Within r²SCAN, Mg$_3$RuGa$_2$ intermetallic [#71] is found to have an average volume of magnesium atoms by Bader partitioning of 6.8 Å³, an average volume of ruthenium atoms by Bader partitioning of 27.1 Å³ and an average volume of gallium atoms by Bader partitioning of 29.4 Å³.

Within r²SCAN, Nb$_2$MnNi$_9$ intermetallic [#123] is found to have an average volume of niobium atoms by Bader partitioning of 12.1 Å³, an average volume of manganese atoms by Bader partitioning of 10.4 Å³ and an average volume of nickel atoms by Bader partitioning of 11.9 Å³.